Computed values

At the DFT-r2SCAN level, CrTi4Se8 in C2/m shows an energy above hull of 0.0 meV/atom, a cohesive energy of 4.52 eV/atom, a states at Fermi level of 0.37 per eV per atom, an unenhanced Sommerfeld coefficient of 11.3 mJ/(mol K²) and a density of 5.31 g/cm³.